Simulation summary

NaLaTa2O6 (space group P4/mmm) was studied in PBEsol, where its volume of the unit cell equals 127.8 Å³, its number of formula units Z equals 1 and its volume per atom equals 12.78 Å³.
IrSbTe (space group Pca21) was studied in PET-OMat-S+D3(BJ) (machine-learned potential), where its volume of the conventional unit cell (Z = 4) equals 263.0 Å³ and its volume per atom equals 21.92 Å³.
LiPdVO4 (space group Imma) was studied in r2SCAN+U, where its cell volume (28 atoms) equals 354.8 Å³.
Within vdW-DF2, schafarzikite (FeSb2O4) is found to have a volume of the unit cell (Z = 4) of 484.1 Å³ and a volume per atom of 17.29 Å³.
Within MACE-MPA-0+D3(BJ) (machine-learned potential), Lu3NbO7 (space group Pnma) is found to have a unit cell volume (44 atoms) of 557.8 Å³.
RhP2 (space group Pnnm) was studied in r²SCAN, where its cell volume V (Z = 2) equals 91.50 Å³.
berthierite (FeSb2S4) (space group Pnma) was studied in r²SCAN, where its unit cell volume (28 atoms) equals 625.8 Å³.
Within r²SCAN, La8IrGa2 (space group C2/m) is found to have a cell volume of 667.5 Å³ and a number of atoms in the cell of 22.
Within PET-OMAD-S (machine-learned potential), MgV4GaC2 (space group P-6m2) is found to have a unit cell volume of 97.58 Å³ and a number of atoms in the cell of 8.
MgAu3B (space group Amm2) was studied in HISS, where its unit cell volume equals 164.3 Å³ and its number of atoms in the cell equals 10.
CaPb2S3 (space group P-3m1) was studied in HISS, where its conventional cell volume equals 152.3 Å³ and its number of formula units Z equals 1.
Rb2Te5 (space group C2/m) was studied in HSE06, where its unit cell volume (14 atoms) equals 568.6 Å³.
Within PET-OMAD-S (machine-learned potential), MgScSe2I (space group I-4m2) is found to have a volume of the conventional unit cell (Z = 2) of 288.5 Å³.
Within PBEsol, CaFeNiSi2 (space group I-4m2) is found to have a volume of the unit cell (10 atoms) of 147.0 Å³.
Y3RhNi (space group P21/m) was studied in PBEsol, where its unit cell volume (10 atoms) equals 221.8 Å³.
Within PBE, NaBiSe2 (space group Fd-3m) is found to have a cell volume V of 1759 Å³, a number of atoms in the cell of 64 and a volume per atom of 27.49 Å³.